At the DFT-r2SCAN level, La6AgAl in I4/mmm shows a shear modulus of 18.8 GPa, a Young's modulus of 48.3 GPa, a Poisson ratio of 0.29, a density of 6.35 g/cm³, a hydrostatic bulk modulus of 37.7 GPa and a universal anisotropy index of 0.37.

At the DFT-r2SCAN level, SrCdBiH in P4/nmm shows a shear modulus of 20.3 GPa, a Young's modulus of 51.3 GPa, a Poisson ratio of 0.26, a density of 7.01 g/cm³, a hydrostatic bulk modulus of 34.7 GPa and a universal anisotropy index of 0.72.

According to r2SCAN+rVV10, Ba3Sn2P4 in P2_1/c has a shear modulus of 25 GPa and a Young's modulus of 64 GPa.

At the DFT-r2SCAN level, ZrCu2Cd in Fm-3m shows a shear modulus of 58 GPa and a Young's modulus of 151 GPa.

At the DFT-r2SCAN level, TbScGe in I4/mmm shows a shear modulus of 53.0 GPa, a Young's modulus of 129 GPa, a Poisson ratio of 0.22, a density of 6.57 g/cm³, a hydrostatic bulk modulus of 75.9 GPa and a universal anisotropy index of 0.20.

At the DFT-r2SCAN level, Ni15Al4Si in P4/mmm shows a shear modulus of 103 GPa, a Young's modulus of 266 GPa, a Poisson ratio of 0.29, a density of 7.78 g/cm³, a hydrostatic bulk modulus of 209 GPa and a universal anisotropy index of 1.2.

At the DFT-r2SCAN level, CaSeO3 in P21 shows a shear modulus of 15.1 GPa, a Young's modulus of 37.1 GPa, a Poisson ratio of 0.23, a density of 3.31 g/cm³, a hydrostatic bulk modulus of 16.8 GPa and a universal anisotropy index of 2.8.

At the DFT-r2SCAN level, Nb2NiSi2 in Immm shows a shear modulus of 136 GPa and a Young's modulus of 337 GPa.

At the DFT-r2SCAN level, ordered Hf0.5Zr0.5Ga in I4_1md shows a shear modulus of 85.0 GPa, a Young's modulus of 209 GPa, a Poisson ratio of 0.23, a density of 9.03 g/cm³, a hydrostatic bulk modulus of 128 GPa and a universal anisotropy index of 0.51.

At the r2SCAN+U+rVV10 level, delafossite CuFeO2 in R-3m shows a shear modulus of 49 GPa and a Young's modulus of 134 GPa.

According to r2SCAN+rVV10, SnSb3 in R-3m has a shear modulus of 20 GPa and a Young's modulus of 51 GPa.

At the DFT-r2SCAN level, Y4CuAl12 in Im-3m shows a shear modulus of 61.4 GPa, a Young's modulus of 148 GPa, a Poisson ratio of 0.20, a density of 3.88 g/cm³, a hydrostatic bulk modulus of 83.3 GPa and a universal anisotropy index of 0.00.

According to DFT-r2SCAN, CuMgVO4(OH) in P2_12_12_1 has a shear modulus of 51 GPa and a Young's modulus of 127 GPa.

According to DFT-r2SCAN, K2Ti(IO3)6 in R-3 has a shear modulus of 22.7 GPa, a Young's modulus of 53.7 GPa, a Poisson ratio of 0.19, a density of 4.66 g/cm³, a hydrostatic bulk modulus of 28.1 GPa and a universal anisotropy index of 0.59. Experimentally, it has a density of 4.69 g/cm³ (calculated from X-ray cell, X-ray diffraction).

At the DFT-r2SCAN level, VCrH4 in P4/mmm (no spin) shows a shear modulus of 109 GPa and a Young's modulus of 276 GPa.

At the DFT-r2SCAN level, Pd4Ag3Zn in I4/mmm shows a shear modulus of 36.9 GPa, a Young's modulus of 102 GPa, a Poisson ratio of 0.38, a density of 10.8 g/cm³, a hydrostatic bulk modulus of 141 GPa and a universal anisotropy index of 5.9.